{"formula": "Ni5Al", "sg": "C2/m, monoclinic", "xc": "r2SCAN", "G [GPa]": 94.1, "elastic modulus [GPa]": 245, "Poisson ratio": 0.30, "theoretical density [g/cm3]": 8.19, "bulk modulus (K) [GPa]": 204, "A^U": 1.3}
{"formula": "C15 NaPt2", "xc": "r2SCAN", "G [GPa]": 73, "elastic modulus [GPa]": 187}
{"formula": "HfTaN2", "sg": "Pbcm", "xc": "r2SCAN", "G [GPa]": 185, "elastic modulus [GPa]": 464, "Poisson ratio": 0.25, "theoretical density [g/cm3]": 14.5, "bulk modulus (K) [GPa]": 312, "A^U": 0.17}
{"formula": "CeCo2Ge2", "sg": "I4/mmm, tetragonal", "xc": "r2SCAN", "G [GPa]": 64.9, "elastic modulus [GPa]": 163, "Poisson ratio": 0.26, "theoretical density [g/cm3]": 8.10, "bulk modulus (K) [GPa]": 111, "A^U": 0.04}
{"formula": "Ba2LaRhO6", "sg": "Fm-3m, cubic", "xc": "r2SCAN", "G [GPa]": 48.3, "elastic modulus [GPa]": 129, "Poisson ratio": 0.34, "theoretical density [g/cm3]": 6.50, "bulk modulus (K) [GPa]": 133, "A^U": 1.8}
{"formula": "La2CoGeO6", "sg": "P21/c, monoclinic", "xc": "r²SCAN+U", "G [GPa]": 76.0, "elastic modulus [GPa]": 198, "Poisson ratio": 0.30, "theoretical density [g/cm3]": 7.00, "bulk modulus (K) [GPa]": 164, "A^U": 0.10}
{"formula": "Cu2HgIn2S5", "sg": "C2221, orthorhombic", "xc": "r2SCAN", "G [GPa]": 24, "elastic modulus [GPa]": 64}
{"formula": "CuSn4", "sg": "I4/mmm, tetragonal", "xc": "r2SCAN", "G [GPa]": 15.0, "elastic modulus [GPa]": 41.6, "Poisson ratio": 0.39, "theoretical density [g/cm3]": 7.19, "bulk modulus (K) [GPa]": 61.3, "A^U": 2.5}
{"formula": "La2MgS4", "sg": "Pnma", "xc": "r²SCAN+rVV10", "G [GPa]": 18.5, "elastic modulus [GPa]": 50.2, "Poisson ratio": 0.35, "theoretical density [g/cm3]": 3.64, "bulk modulus (K) [GPa]": 55.4, "A^U": 0.27}
{"formula": "L12 Fe3Ga", "sg": "Pm-3m, cubic", "xc": "r2SCAN", "G [GPa]": 60, "elastic modulus [GPa]": 161}
{"formula": "Cs3OCl", "sg": "Pnma, orthorhombic", "xc": "r2SCAN", "G [GPa]": 7, "elastic modulus [GPa]": 18}
{"formula": "ordered HfSe1.5S0.5", "sg": "Pmn21, orthorhombic", "xc": "r²SCAN+rVV10", "G [GPa]": 21.7, "elastic modulus [GPa]": 53.8, "Poisson ratio": 0.24, "theoretical density [g/cm3]": 6.96, "bulk modulus (K) [GPa]": 27.3, "A^U": 6.5}